Crystal; Symmetry; Method; DOS near EF (about ±0.2 eV) [states/eV per atom]
Pt2Ge3SeTe4; Imm2; HSE06; 0.311